Q: What does r²SCAN give for Ba1 Cd1 Mg1 Pd1 (space group No. 160)?
A: The cell volume V (hexagonal axes) is 341.9 Å³ and the number of formula units Z is 3.

Task: estimate the PBEsol result for Y4N3F3 (space group C2).
Answer: cell volume V 308.1 Å³ and number of atoms in the cell 20

Q: What does r²SCAN give for Ag1 Al1 V2 (space group No. 129)?
A: The unit-cell volume is 1089 Å³, the number of atoms in the cell is 72 and the volume per atom is 15.12 Å³.

Q: What does r²SCAN give for Hf4TiTe4 (space group I4/m)?
A: The cell volume V is 428.4 Å³, the number of atoms in the cell is 18 and the volume per atom is 23.80 Å³.

Q: What does PBE give for Cu2H2OS (space group Pm)?
A: The unit-cell volume is 71.22 Å³, the number of formula units Z is 1 and the volume per atom is 11.87 Å³.

Q: What does r²SCAN give for W2NiBe2Si (space group C2/m)?
A: The volume of the conventional unit cell (12 atoms) is 135.0 Å³ and the volume per atom is 11.25 Å³.

Task: estimate the r²SCAN result for As4 Cd1 Ga4 S1 (space group No. 160).
Answer: cell volume (hexagonal axes) 697.5 Å³ and number of formula units Z 3

Q: What does PET-OMAD-S (machine-learned potential) give for MgSnTe2 (space group P4/nmm)?
A: The cell volume (16 atoms) is 455.6 Å³.

Task: estimate the GFN1-xTB (tight binding) result for 2H-WSe2 (space group No. 194).
Answer: cell volume 113.1 Å³ and number of formula units Z 2

Q: What does r²SCAN give for Al3 Ba3 Ga2 (space group No. 194)?
A: The cell volume (Z = 2) is 450.2 Å³ and the volume per atom is 28.14 Å³.

Task: estimate the LDA result for Al (space group No. 225).
Answer: unit cell volume (4 atoms) 63.20 Å³ and volume per atom 15.80 Å³

Q: What does r²SCAN give for C5 Hf3 N3 Nb5 (space group No. 38)?
A: The cell volume (Z = 2) is 365.7 Å³ and the volume per atom is 11.43 Å³.

Task: estimate the MACE-MPA-0 (machine-learned potential) result for Cd1 Se7 Zn6 (space group No. 160).
Answer: cell volume V (hexagonal axes) 1032 Å³ and number of atoms in the cell 42

Q: What does r²SCAN give for Au2 Hf1 Pd1 (space group No. 31)?
A: The volume of the conventional unit cell is 137.0 Å³ and the number of formula units Z is 2.

Q: What does SevenNet-l3i5 (machine-learned potential) give for C4 Nb2 W1 Zr1 (space group No. 12)?
A: The cell volume (16 atoms) is 186.4 Å³.

Task: estimate the PBE result for C2 Si1 Zr1 (space group No. 115).
Answer: cell volume V (Z = 1) 53.81 Å³

Task: estimate the r2SCAN+rVV10 result for Al1 In1 Mn1 Se4 (space group No. 82).
Answer: unit cell volume (Z = 2) 369.9 Å³

Task: estimate the SevenNet-l3i5+D3(BJ) (machine-learned potential) result for As2 In2 O1 Rb2 (space group No. 12).
Answer: volume of the conventional unit cell (14 atoms) 380.8 Å³ and volume per atom 27.20 Å³

Q: What does MACE-MPA-0 (machine-learned potential) give for MgZnO2 (space group R-3m)?
A: The volume of the unit cell (hexagonal axes) is 238.4 Å³ and the number of formula units Z is 6.

Q: What does r²SCAN give for Rb2Pt6Hg (space group P-3m1)?
A: The unit cell volume is 186.6 Å³ and the number of formula units Z is 1.

Q: What does r²SCAN give for BeB2CN4 (space group I-4)?
A: The conventional cell volume is 95.52 Å³ and the number of formula units Z is 2.

Q: What does GAM give for LiIn2PS2 (space group I-4m2)?
A: The unit cell volume (12 atoms) is 294.9 Å³ and the volume per atom is 24.58 Å³.

Q: What does r²SCAN give for Au3 Co2 Nb3 (space group No. 10)?
A: The unit-cell volume is 257.0 Å³, the number of atoms in the cell is 16 and the volume per atom is 16.06 Å³.

Task: estimate the r²SCAN result for Ca1 Ga3 Ir2 (space group No. 63).
Answer: unit-cell volume (Z = 4) 428.9 Å³

Q: What does r²SCAN give for O4 Ru1 Ti1 (space group No. 14)?
A: The unit cell volume is 748.8 Å³ and the number of atoms in the cell is 72.

Task: estimate the r²SCAN result for O30 Ti7 W6 (space group No. 143).
Answer: unit cell volume 529.7 Å³ and number of formula units Z 1

Task: estimate the PBEsol result for In1 La1 Li1 (space group No. 194).
Answer: unit cell volume 150.1 Å³ and number of formula units Z 2

Q: What does r²SCAN give for Al2 Mg1 O4 (space group No. 63)?
A: The cell volume is 238.6 Å³, the number of formula units Z is 4 and the volume per atom is 8.520 Å³.

Task: estimate the MS2 result for α-Na2B4O7.
Answer: cell volume V (Z = 4) 585.0 Å³

Task: estimate the r²SCAN result for Ni1 Pt2 (space group No. 164).
Answer: unit-cell volume (3 atoms) 42.39 Å³ and volume per atom 14.13 Å³

Q: What does SevenNet-0 (machine-learned potential) give for Ag1 Ir2 Mo4 Pt1 (space group No. 25)?
A: The volume of the conventional unit cell is 123.9 Å³, the number of atoms in the cell is 8 and the volume per atom is 15.48 Å³.

Q: What does r2SCAN+rVV10 give for Cu3 In1 (space group No. 221)?
A: The unit cell volume is 54.52 Å³ and the number of atoms in the cell is 4.